Computed values

Compound	Space group	Functional	Result
SrC4O4 (strontium squarate)	I4/mcm	r²SCAN	cell volume V (36 atoms) 446.4 Å³
BaPb4Te5	Immm	GGA-PBEsol	conventional cell volume (20 atoms) 702.8 Å³
TaCo6Ag5	Cmmm	PET-OMat-S (machine-learned potential)	volume of the unit cell (24 atoms) 343.3 Å³
BaH2 (barium dihydride)	Pnma	SCAN	unit cell volume (Z = 4) 220.8 Å³
(NF4)(BF4) (perfluoroammonium tetrafluoroborate)	P-43m	optB86b-vdW	cell volume 123.3 Å³; number of formula units Z 1
Na2O	Fm-3m	GGA-PBEsol	cell volume V (Z = 4) 170.0 Å³
γ-salt of tartar	-	r²SCAN	unit cell volume (24 atoms) 372.2 Å³
Pd4Ag3Ga	I4/mmm	r²SCAN	unit cell volume (16 atoms) 249.9 Å³; volume per atom 15.62 Å³
Tl5TeI3	P1	r2SCAN+rVV10	unit-cell volume 351.5 Å³; number of atoms in the cell 9
LaSb2 (lanthanum diantimonide)	Cmce	PBE+D3(BJ)	volume of the conventional unit cell (Z = 8) 722.6 Å³
Ca2AgY	P4mm	WC	unit-cell volume (Z = 1) 123.5 Å³
CoZnTi2O6	P1	PBE+U	volume of the conventional unit cell 106.3 Å³; number of atoms in the cell 10